Simulation summary

Formula, Space group, System, Theory, Relative change in volume ΔV/V0 [%]
GeSi2, P-3m1, at 0.5 GPa, r2SCAN, -0.553
Al1 N1 Sm1 Ti2, P4/mmm, under 4.5 GPa, PBEsol, -3.432
Nb4TiC3, P63/mmc, at 8 GPa, r2SCAN, -3.357
Hf1 Ni2 Si4 Zr1, P4mm, under 4 GPa, r2SCAN, -2.612
B1 Ni4 Y1, P6/mmm, under 7.5 GPa, r2SCAN, -3.909
Ba2Cu2BiAs, P-6m2, at 1 GPa, r2SCAN, -1.956
Mn2PtPdNi2, P4/mmm, at 6 GPa, PBEsol, -3.089
Cr2B, I4/mcm, at 1.5 GPa, r2SCAN, -0.471
Ga1 In2 P3, I-4m2, under 8 GPa, r2SCAN, -8.531